When triclinic K6Pb2O5 (203) (space group P-1) (terminated by Pb (out of PbO), with half a plane of K12Pb2O8, O (out of PbO) and PbO beneath) is calculated with DFT-r2SCAN, the calculated surface band gap is 0.65 eV. We ran DFT-r2SCAN on the (100) surface of Sr2WO5 (space group Pnma) (ending in half a plane of O over Sr) and found that its calculated surface band gap is 3.34 eV.